[r2SCAN shifted to the HSE06 gap] FrAu (Pm-3m): zero-frequency electronic refractive index = 2.47, optical dielectric constant = 6.12, n at 589 nm = 3.00, energy at which direct absorption first reaches 1 per micrometre = 1.84 eV, calculated E_onset − E_g = 0.74 eV, energy at which direct absorption first reaches 10 per micrometre = 2.24 eV
[r2SCAN shifted to the HSE06 gap] Cu3 F8 (P2₁/c): zero-frequency electronic refractive index = 2.05, optical dielectric constant = 4.19, n at 589 nm = 2.43, birefringence Δn at long wavelengths = 0.363, birefringence (λ = 589 nm) = 0.734, energy at which direct absorption first reaches 1 per micrometre = 2.51 eV